First-principles data

When Rb3MnRh2Sn4O14 (P-1, #2) is calculated with r²SCAN, the unit cell volume (24 atoms) is 399.6 Å³. When Y2Cu4AlGe3 (P-4m2, #115) is calculated with r²SCAN, the unit cell volume is 166.0 Å³ and the number of formula units Z is 1. We ran r2SCAN+rVV10 on Sc2SiSe (Cmcm, #63) and found that its unit cell volume (16 atoms) is 304.0 Å³. When MgTaPt2 (Pmm2, #25) is calculated with PET-OMAD-S (machine-learned potential), the unit cell volume (Z = 1) is 63.39 Å³. When Ga6NAs5 (P3m1, #156) is calculated with GFN1-xTB (tight binding), the unit cell volume is 265.0 Å³ and the number of atoms in the cell is 12. When SnSiSe4 (I-4, #82) is calculated with r²SCAN, the unit cell volume (12 atoms) is 355.0 Å³ and the volume per atom is 29.58 Å³. We ran MACE-MPA-0 (machine-learned potential) on NiAs-type TiS and found that its unit cell volume is 59.36 Å³ and its number of atoms in the cell is 4. We ran HSE06 on Cd3Ga2 (P-3m1) and found that its unit cell volume (5 atoms) is 114.9 Å³ and its volume per atom is 22.99 Å³. We ran r2SCAN+rVV10 on Sr3(SH)4S (P-3m1, #164) and found that its unit cell volume (12 atoms) is 271.9 Å³. We ran r²SCAN on Sr4MnCuO6 (C2/m) and found that its unit cell volume (Z = 2) is 351.4 Å³. When YbAl2Ge2 (P-3m1) is calculated with r²SCAN, the unit cell volume (Z = 1) is 104.0 Å³. When MgS2O7 (P1, #1) is calculated with HSE06, the unit cell volume (10 atoms) is 133.9 Å³. When ZnNiF5 (C2/c) is calculated with r2SCAN+U, the unit cell volume is 325.6 Å³ and the number of atoms in the cell is 28. When In2O3 (C2/m, #12) is calculated with GGA-PBEsol, the unit cell volume is 264.6 Å³ and the number of atoms in the cell is 20. When NaBaAgSnTe4 (I-4) is calculated with rev-vdW-DF2, the unit cell volume is 571.6 Å³ and the number of formula units Z is 2. We ran PET-OMat-S (machine-learned potential) on cubic BaTiO3 and found that its unit cell volume is 65.62 Å³ and its number of formula units Z is 1.